At the r2SCAN with HSE06 band edges level, the RhSb/SiGe(100) metal-semiconductor junction (remark: this method failed its lab check) shows an electron barrier of 0.73 eV and a hole barrier of 0.30 eV. At the r2SCAN with HSE06 band edges level, the YAg/Si(110) metal-semiconductor junction (remark: this method failed its lab check) shows an electron barrier of 0.19 eV and a hole barrier of 0.93 eV. At the r2SCAN+rVV10 with HSE06 band edges level, P4/mmm NbRu(101) on R3c BiAlO3(11-20) (remark: this method failed a lab check: a barrier's change between two metals on one substrate) shows an electron barrier of 0.766 eV and a hole barrier of 2.91 eV. According to r2SCAN+rVV10 with HSE06 band edges, the Hf(0001)/1L-WSSe (Se side down) junction (remark: this method failed a lab check: a barrier's change between two contacts, against spectra) has an electron barrier of 0.686 eV and a hole barrier of 1.244 eV. According to r2SCAN+rVV10 with HSE06 band edges, I4/mcm CuAl2(211) on C2/c Y2GeO5(20-1) (remark: this method failed a lab check: a barrier's change between two metals on one substrate) has an electron barrier of 1.46 eV and a hole barrier of 4.40 eV. According to r2SCAN with HSE06 band edges, the Ru2Si/Si(100) metal-semiconductor junction, with Li segregation (remark: this method failed its lab check) has an electron barrier of 0.68 eV and a hole barrier of 0.44 eV. According to r2SCAN+rVV10 with HSE06 band edges, the Co(0001)/LaAlO3(11−20) (rhombohedral perovskite type) interface has an electron barrier of 1.55 eV. According to r2SCAN+rVV10 with HSE06 band edges, a rock-salt NdTe(100) contact on hexagonal MoSe2(0001) (remark: this method failed a lab check: a barrier's change between two metals on one substrate; 4f levels left out) has an electron barrier of 0.43 eV and a hole barrier of 0.97 eV. At the r2SCAN+rVV10 with HSE06 band edges level, a fcc Pd(100) contact on orthorhombic GeAsSe(001) (remark: this method failed a lab check: a barrier's change between two metals on one substrate) shows an electron barrier of 1.11 eV and a hole barrier of 1.17 eV. At the r2SCAN+rVV10 with HSE06 band edges level, a Chevrel-phase Mo3Te4(10-11) contact on monoclinic ScNbO4(010) (remark: this method failed a lab check: a barrier's change between two metals on one substrate) shows an electron barrier of 1.78 eV and a hole barrier of 3.36 eV. At the r2SCAN+rVV10 with HSE06 band edges level, a rock-salt LaBi(100) contact on orthorhombic Mg2SiO4(100) (remark: this method failed a lab check: a barrier's change between two metals on one substrate) shows an electron barrier of 2.51 eV and a hole barrier of 4.27 eV. According to r2SCAN+rVV10 with HSE06 band edges, a B2 HoMg(111) contact on cubic Ge(111) (remark: this method failed a lab check: a barrier's change between two metals on one substrate; 4f levels left out) has an electron barrier of 0.39 eV and a hole barrier of 0.28 eV. According to r2SCAN+rVV10 with HSE06 band edges, Im-3m Cr(100) on Pnma BaCl2(100) (remark: this method failed a lab check: a barrier's change between two metals on one substrate) has an electron barrier of 1.41 eV and a hole barrier of 4.84 eV. According to r2SCAN+rVV10 with HSE06 band edges, an orthorhombic RuB2(001) contact on tetragonal SnO2(101) (remark: this method failed a lab check: a barrier's change between two metals on one substrate) has an electron barrier of -0.150 eV and a hole barrier of 3.00 eV. According to r2SCAN+rVV10 with HSE06 band edges, Fm-3m NiSi2(111) on Pc Ag2ZnSiS4(010) (remark: this method failed a lab check: a barrier's change between two metals on one substrate) has an electron barrier of 0.867 eV and a hole barrier of 2.11 eV. According to r2SCAN with HSE06 band edges, the Hf2Si/Si(110) metal-semiconductor junction, with Te segregation (remark: this method failed its lab check) has an electron barrier of 0.27 eV and a hole barrier of 0.85 eV.